First-principles data

Q: What does MS0 give for Cd4Mg2S4SeTe [#8] (remark: doubtful: it includes the strain energy of another functional's geometry)?
A: The energy of mixing from Mg2Cd4Se5Te and Mg2Cd4S5Te in the Cm structure is 1.668 meV/atom.